Calculated properties

* intermetallic NiCuAl2 (P-6m2): PET-OMat-S (machine-learned potential) unit cell volume 52.06 Å³, number of atoms in the cell 4, volume per atom 13.01 Å³
* SnWN2Se2 (P4mm): PBE+D3(BJ) unit cell volume (6 atoms) 108.2 Å³
* GaAlSb2 (R3m): PBE unit cell volume (hexagonal axes) 361.9 Å³, number of formula units Z 3
* Hf3N2 (R3m): PBEsol unit cell volume (hexagonal axes, Z = 3) 204.5 Å³
* TaN (P-62m): PBEsol unit cell volume 67.44 Å³, number of atoms in the cell 6
* sodium scandium ruthenium oxide (Na2ScRuO6) (Fm-3m): MS0 unit cell volume 485.5 Å³, number of formula units Z 4
* zirconium copper silver silicide (Zr2CuAg3Si4) (C222): PET-OMAD-S (machine-learned potential) unit cell volume (Z = 2) 319.3 Å³, volume per atom 15.97 Å³
* barium beryllium oxide (Ba2Be3O5) (P-3c1): r2SCAN unit cell volume 274.2 Å³, number of atoms in the cell 20